compound & space group & method & remark & result \\
\hline
PdTiF$_{6}$ & #149 & r2SCAN & - & cell volume (8 atoms) 103.8 Å³ \\
Li$_{2}$C$_{2}$O$_{4}$ & #14 & r2SCAN+rVV10 & - & unit cell volume (16 atoms) 148.8 Å³ \\
PbSi$_{3}$C$_{4}$ & #215 & r2SCAN & - & cell volume V (Z = 1) 95.60 Å³ \\
TlVTeO$_{6}$ & #163 & r2SCAN & - & volume of the conventional unit cell (18 atoms) 278.3 Å³ \\
Cu$_{2}$FeAlO$_{4}$ & #149 & MACE-MPA-0 (machine-learned potential) & - & unit cell volume (24 atoms) 269.7 Å³ \\
Al$_{6}$P$_{5}$As & #156 & PET-OMat-S (machine-learned potential) & - & volume of the unit cell (Z = 1) 255.6 Å³ \\
IrNi$_{3}$Si$_{4}$ & #6 & MACE-MPA-0 (machine-learned potential) & - & unit cell volume (8 atoms) 102.1 Å³ \\
CaMnSi$_{2}$O$_{6}$ & #148 & r2SCAN+rVV10 & - & cell volume (hexagonal axes) 374.3 Å³; number of atoms in the cell 30; volume per atom 12.48 Å³ \\
AgSb$_{2}$AlS$_{5}$ & #156 & LDA & - & unit-cell volume 177.3 Å³; number of atoms in the cell 9 \\
ZrCrSb$_{2}$ & #164 & PW91 & not the ground state & unit-cell volume (4 atoms) 93.32 Å³; volume per atom 23.33 Å³ \\
K2ZrSnS4 & P2/c & r2SCAN+rVV10 & - & cell volume 398.4 Å³; number of atoms in the cell 16; volume per atom 24.90 Å³ \\
Cu$_{2}$GaSe$_{3}$ & #9 & HSE06 & - & cell volume V (24 atoms) 517.7 Å³ \\